Computed values

Formula & Space group & Theory & Result \\
\hline
orthorhombic GeSi$_{2}$N$_{4}$ & #74 & SevenNet-0 (machine-learned potential) & volume of the unit cell (28 atoms) 253.0 Å³ \\
tetragonal Pt$_{3}$Ag & #123 & HSE06 & volume of the unit cell 62.66 Å³; number of formula units Z 1 \\
monoclinic NiCrBr$_{4}$ & #7 & r2SCAN+U+rVV10 & volume of the unit cell 300.2 Å³; number of atoms in the cell 12 \\
triclinic V$_{2}$Al$_{3}$ & #2 & HISS & volume of the unit cell 70.33 Å³; number of atoms in the cell 5; volume per atom 14.07 Å³ \\
tetragonal Y$_{4}$Zr & #87 & BEEF-vdW & volume of the unit cell 299.3 Å³; number of atoms in the cell 10 \\
tetragonal Ta$_{4}$BC & #97 & r2SCAN & volume of the unit cell (Z = 2) 158.7 Å³ \\
monoclinic La$_{4}$Bi$_{2}$SbN$_{2}$ & #12 & r2SCAN+rVV10 & volume of the unit cell (18 atoms) 518.0 Å³ \\
hexagonal TlPbBiF$_{6}$ & #174 & r2SCAN & volume of the unit cell (9 atoms) 141.5 Å³ \\